DFT results

r2SCAN predicts that tetragonal Ce2AsO2 (I4/mmm) has a unit cell volume (Z = 2) of 185.7 Å³. PBE predicts that hexagonal intermetallic PdCo2 (P-6m2) has a conventional cell volume of 150.9 Å³, a number of atoms in the cell of 12 and a volume per atom of 12.58 Å³.